Calculated properties

Zr3Nb3C4 [C2] | r2SCAN meta-GGA | unit-cell volume (20 atoms): 283.1 Å³
trigonal Al3In3N2Sb4 [P3m1, No. 156] | DFT (PBEsol) | volume of the conventional unit cell: 298.1 Å³ | number of formula units Z: 1
NiMn3Sn2(PO4)6 [P1] | r²SCAN+U | volume of the conventional unit cell: 440.6 Å³ | number of atoms in the cell: 36 | volume per atom: 12.24 Å³
tetragonal SnInAu2 [P4/mmm, No. 123] | DFT-LDA | unit cell volume (4 atoms): 80.53 Å³
MgTa2O6 [P42/mnm] | r2SCAN meta-GGA | volume of the conventional unit cell: 205.2 Å³ | number of atoms in the cell: 18
tetragonal YAgTe2 [I-42d, No. 122] | DFT (PBE) | cell volume (Z = 4): 610.3 Å³ | volume per atom: 38.14 Å³
trigonal BAs [P3m1, No. 156] | rev-vdW-DF2 | cell volume V: 73.29 Å³ | number of atoms in the cell: 4 | volume per atom: 18.32 Å³
orthorhombic Al2Fe3Mn [Cmmm, No. 65] | PET-OMat-S (machine-learned potential) | unit cell volume (12 atoms): 138.4 Å³
orthorhombic Ge2TiSiO8 [Pmmm, No. 47] | MACE-MPA-0+D3(BJ) (machine-learned potential) | unit-cell volume: 112.2 Å³ | number of formula units Z: 1 | volume per atom: 9.349 Å³
trigonal Al4In2N3P3 [P3m1, No. 156] | DFT (PBEsol) | cell volume V: 202.0 Å³ | number of formula units Z: 1
cubic TiHfScNaO6 [F-43m, No. 216] | DFT (PBEsol) | unit cell volume: 485.7 Å³ | number of formula units Z: 4 | volume per atom: 12.14 Å³
tetragonal Pt10Sc9 [P4/m, No. 83] | r2SCAN meta-GGA | unit-cell volume (19 atoms): 340.5 Å³ | volume per atom: 17.92 Å³
hexagonal Cu5C2S [P63mc, No. 186] | r2SCAN meta-GGA | unit cell volume: 192.3 Å³ | number of formula units Z: 2 | volume per atom: 12.02 Å³
monoclinic Li3ScB2O6 [P21/c, No. 14] | r2SCAN meta-GGA | volume of the unit cell (Z = 2): 229.9 Å³
tetragonal SnCdBeSiP4 [I-4, No. 82] | PET-OMat-S (machine-learned potential) | cell volume (16 atoms): 337.3 Å³
Bi2O3 [P-3m1] | r2SCAN meta-GGA | volume of the unit cell: 76.60 Å³ | number of formula units Z: 1
monoclinic Zr7HfC6N2 [C2/m, No. 12] | DFT (PBE) | volume of the unit cell (32 atoms): 410.2 Å³
monoclinic FeLiO2 [C2/m, No. 12] | HSE06 hybrid DFT | cell volume: 72.67 Å³ | number of atoms in the cell: 8
orthorhombic LuSi [Cmcm, No. 63] | RPBE | unit cell volume (Z = 4): 164.3 Å³ | volume per atom: 20.54 Å³
TiIrNiAl [P4mm] | DFT (PBE) | volume of the unit cell: 54.90 Å³ | number of formula units Z: 1
trigonal Pt2TiSe6 [P-3m1, No. 164] | GFN1-xTB (tight binding) | unit cell volume (9 atoms): 168.3 Å³ | volume per atom: 18.70 Å³
trigonal RhSrIO6 [P312, No. 149] | r²SCAN+rVV10 | unit cell volume: 124.8 Å³ | number of formula units Z: 1 | volume per atom: 13.87 Å³
Cs2Li2SnSe4 [Ibam] | DFT (PBE) | unit-cell volume: 1145 Å³ | number of atoms in the cell: 36
tetragonal CaH2 [P42/mnm, No. 136] | DFT (PBEsol) | conventional cell volume (6 atoms): 91.29 Å³
trigonal In6PdSr2 [P-3m1, No. 164] | r2SCAN meta-GGA | conventional cell volume: 236.9 Å³ | number of formula units Z: 1 | volume per atom: 26.32 Å³
monoclinic MoHg2O4 [P21/c, No. 14] | HSE06 hybrid DFT | unit cell volume: 550.8 Å³ | number of atoms in the cell: 28 | volume per atom: 19.67 Å³
cubic Pb3ZnTe4 [P-43m, No. 215] | DFT (PBEsol) | unit-cell volume (8 atoms): 329.9 Å³
triclinic Y2CaBa2C3 [P-1, No. 2] | r2SCAN meta-GGA | unit cell volume (Z = 10): 2444 Å³
Mg3Ga [Pm-3m] | PET-OMAD-S (machine-learned potential) | unit cell volume: 80.16 Å³ | number of formula units Z: 1
tetragonal Ga2HgPdLa [I-4m2, No. 119] | r2SCAN meta-GGA | conventional cell volume (10 atoms): 209.7 Å³ | volume per atom: 20.97 Å³
hexagonal AlCsF4 [P-62m, No. 189] | r2SCAN meta-GGA | unit cell volume (18 atoms): 288.4 Å³
K2AgVS4 [Fddd] | B3LYP | unit cell volume (Z = 8): 1837 Å³ | volume per atom: 28.70 Å³